Calculated properties

compound, symmetry, theory, result
orthorhombic F₅MnRbTl, "Pmmm, No. 47", r2SCAN+U, volume of the unit cell (8 atoms) 150.6 Å³
monoclinic Br₂CuFV, "P2/m, No. 10", r2SCAN, volume of the unit cell (5 atoms) 102.3 Å³; volume per atom 20.45 Å³